| Formula | Symmetry | System | Functional | Remark | Result |
|---|---|---|---|---|---|
| Co5Fe3 | Pmm2 | in the unit cell of Ir3Co5 | r2SCAN | doubtful: a control may not isolate what it is meant to, or may not be quite as described | density of states within about 0.2 eV of the Fermi level 0.775 states/eV per atom; spin polarisation near the Fermi level -66.16 %; largest spin moment on one atom 2.961 μB |
| Ta2Ni(110) [I4/mcm]/ZrSiO4(110) [I41/amd] interface | - | - | r2SCAN+rVV10 | - | shortest distance across 2.07 Å; interface dipole -0.34 eV |
| Ge3LaRu | I4mm | - | r2SCAN | - | colour CIELAB (L*) 78; colour CIELAB (a*) 2; colour CIELAB (b*) 3; colour CIELAB (C*) 3 |
| Te4Ti5 | I4/m | platinum-on-titanium substitution (12-fold site), 1 out of 15 | HSE06 | - | density of states within about 0.4 eV of the Fermi level 0.562 states/eV per atom |